Calculated properties

## CsIO4 (I41/a)
the RPA on formation and cohesion (on PBEsol's orbitals) results
cohesive energy in the random-phase approximation: 2.65 eV/atom

## cubic Cu4 In1 Y1 (No. 216)
the RPA on formation and cohesion (on PBEsol's orbitals) results
cohesive energy in the random-phase approximation: 3.56 eV/atom

## orthorhombic As2 Ti1 (No. 62)
the RPA on formation and cohesion (on PBEsol's orbitals) results
cohesive energy in the random-phase approximation: 4.02 eV/atom

## Heusler ScCu2Ga
the RPA on formation and cohesion (on PBEsol's orbitals) results
cohesive energy in the random-phase approximation: 3.59 eV/atom
RPA energy of formation ΔEf: -0.41 eV/atom

## Li5Sn (Cmcm)
the RPA on formation and cohesion (on r²SCAN's orbitals) results
cohesive energy in the random-phase approximation: 2.07 eV/atom

## tetragonal F1 Mg2 N1 (No. 141)
the RPA on formation and cohesion (on PBEsol's orbitals) results
cohesive energy in the random-phase approximation: 4.00 eV/atom
RPA energy of formation ΔEf: -1.96 eV/atom

## NaRu2P2 (I4/mmm)
the RPA on formation and cohesion (on PBEsol's orbitals) results
cohesive energy in the random-phase approximation: 4.70 eV/atom
RPA energy of formation ΔEf: -0.56 eV/atom

## orthorhombic Ca1 Pd1 Sn1 (No. 62)
the RPA on formation and cohesion (on PBEsol's orbitals) results
cohesive energy in the random-phase approximation: 3.53 eV/atom

## ZrSeS (P21/m)
the RPA on formation and cohesion (on PBEsol's orbitals) results
cohesive energy in the random-phase approximation: 5.25 eV/atom

## cubic In3 Mg1 (No. 221)
the RPA on formation and cohesion (on PBEsol's orbitals) results
cohesive energy in the random-phase approximation: 2.17 eV/atom

## scheelite-type RbIO4
the RPA on formation and cohesion (on PBEsol's orbitals) results
cohesive energy in the random-phase approximation: 2.66 eV/atom

## monoclinic Mg2 Ru5 Sn3 (No. 12)
the RPA on formation and cohesion (on PBEsol's orbitals) results
cohesive energy in the random-phase approximation: 4.63 eV/atom